r2SCAN+U predicts that the SnMnF4(001) surface in #2 (Sn-terminated, with 2 F beneath) has a sphere-integrated magnetic moment of the topmost manganese atoms of 4.22 μ_B.

r2SCAN predicts that the triclinic potassium gadolinium molybdate(01-1) surface (O-terminated, with O and 2 O beneath) has a sphere-integrated magnetic moment of the topmost gadolinium atoms of 6.83 μ_B.

r2SCAN+U gives the BCAO(0001) surface in #148 (terminated by half a plane of Ba, with O beneath) a sphere-integrated magnetic moment of the topmost cobalt atoms of 2.60 μ_B.

r2SCAN+U predicts that the (001) surface of NaNiF3 in Pnma (ending in 2 F over F) has a sphere-integrated magnetic moment of the topmost nickel atoms of 1.69 μ_B.

r2SCAN predicts that the IrVSi(210) surface in #62 (Si-terminated, with V beneath) has a sphere-integrated magnetic moment of the topmost vanadium atoms of 2.01 μ_B.

r2SCAN+U gives the MnZnMgF6(10-10) surface in #163 (terminated by half a plane of Mn2F4, with MgZnF4 beneath) a sphere-integrated magnetic moment of the topmost manganese atoms of 4.06 μ_B.

r2SCAN gives the (001) surface of Eu2PdH4 in Pnma (ending in Eu over 2 H) a sphere-integrated magnetic moment of the topmost europium atoms of 6.75 μ_B.

r2SCAN gives the Ir2NiF9(01-12) surface in #150 (IrF3-terminated, with F beneath) a sphere-integrated magnetic moment of the topmost nickel atoms of 1.67 μ_B.

r2SCAN predicts that the Al2Fe(111) surface in #70 (Al-terminated, with Al and Fe beneath) has a sphere-integrated magnetic moment of the topmost iron atoms of 2.28 μ_B.

r2SCAN predicts that the (100) surface of PuWC2 in Pnma (ending in C over C and PuW) has a sphere-integrated magnetic moment of the topmost plutonium atoms of 4.33 μ_B.

r2SCAN gives the Al2MnCr2Mo(100) surface in #99 (terminated by half a plane of CrMnAl, with MoCrAl beneath) a sphere-integrated magnetic moment of the topmost chromium atoms of 3.47 μ_B and a sphere-integrated magnetic moment of the topmost manganese atoms of 3.85 μ_B.

r2SCAN predicts that the NiCo4Sc5(110) surface in #123 (NiCo4Sc5-terminated, with NiCo4Sc5 beneath) has a sphere-integrated magnetic moment of the topmost scandium atoms of 0.33 μ_B and a sphere-integrated magnetic moment of the topmost cobalt atoms of 1.42 μ_B.

r2SCAN+rVV10 predicts that the MnBaS2(100) surface in #63 (MnBaS2-terminated, with MnBaS2 beneath) has a sphere-integrated magnetic moment of the topmost manganese atoms of 3.85 μ_B.

r2SCAN gives the EuLi2GeS4(110) surface in #121 (terminated by half a plane of Li, with S beneath) a sphere-integrated magnetic moment of the topmost europium atoms of 6.88 μ_B.

r2SCAN gives the AlFe3Sc2(10-10) surface in #194 (Sc2Fe-terminated, with 2 Fe beneath) a sphere-integrated magnetic moment of the topmost iron atoms of 2.77 μ_B.

r2SCAN+U predicts that the Ta2MnCa2O8(100) surface in #15 (terminated by half a plane of Mn, with O beneath) has a sphere-integrated magnetic moment of the topmost manganese atoms of 3.90 μ_B.

r2SCAN predicts that the AlMnNd3S7(10-10) surface in #173 (terminated by half a plane of Mn, with 2 S beneath) (remark: 4f moments left out) has a sphere-integrated magnetic moment of the topmost manganese atoms of 3.95 μ_B.

r2SCAN+U predicts that the α-manganese orthogermanate(100) surface (Mn-terminated, with 2 O beneath) has a sphere-integrated magnetic moment of the topmost manganese atoms of 3.86 μ_B.

r2SCAN+U gives the double perovskite MoNiBa2O6(110) surface (terminated by 2 O, with Ba2NiMoO2 beneath) a sphere-integrated magnetic moment of the topmost nickel atoms of 1.59 μ_B.

r2SCAN predicts that the gadolinium aluminate(10-14) surface in #167 (O-terminated, with GdAlO beneath) has a sphere-integrated magnetic moment of the topmost gadolinium atoms of 6.83 μ_B.

r2SCAN+U+rVV10 predicts that the Ti2CsCl7(100) surface in #11 (Cs-terminated, with Cl beneath) has a sphere-integrated magnetic moment of the topmost titanium atoms of 0.78 μ_B.

r2SCAN gives the (010) surface of Mn2Al13 in P-1 (ending in Al over MnAl2) a sphere-integrated magnetic moment of the topmost manganese atoms of 2.91 μ_B.